When MnPtGa (P-6m2) is calculated with DFT-r2SCAN, the unscreened intraband plasma energy is 6.03 eV, the unscreened plasma energy (minimum over polarisation directions) is 5.13 eV, the lowest plasmon frequency is 14.55 eV, the percentage of solar radiation absorbed by an opaque slab is 42 %, the daylight transmission at 10 nm thickness is 28 % and the hyperbolic spectral bandwidth Δ(ħω) is 0.00 eV.